DFT results

Compound, Space group, System, Method, Remark, Result
Y2Pd3CuSn4, P-4m2, -, r²SCAN, -, ρλ product along the least favorable axis 17.2 ×10⁻¹⁶ Ω m²
Sc3In2Al2N7, R-3m, -, GGA-PBEsol, -, electron effective mass m* 0.38 m_0
In12C2P3N, P1, +1.2% (001) biaxial strain, GGA-PBEsol, -, average volume per atom 20 Å³/atom
C14H20Cl2N2Na2O7S2, C2, -, r2SCAN+rVV10, -, shear modulus μ 8.7 GPa; modulus of elasticity in tension 22.4 GPa; negative ratio of transverse to axial strain 0.28; theoretical density 1.72 g/cm3; modulus of hydrostatic compression 16.9 GPa; universal anisotropy 0.72
Mg3YNi8, R3m, "Cd substituting for Mg (next to 4 Mg and 12 Ni), 1 in 12", vdW-DF, doubtful: it includes the strain energy of another functional's geometry, energy of substitution 0.8 eV
Sc3PtGe3 (scandium platinum germanide), C2/m, -, r²SCAN, -, occupation n_4p per Ge atom 3.1; occupied Ge 4p band center relative to the Fermi level -3.30 eV
ZnIn2Te3Se, P1, -, r2SCAN+rVV10, -, incompressibility 33 GPa
hexagonal lanthanum oxysulfide, -, -, r²SCAN, -, incompressibility 104 GPa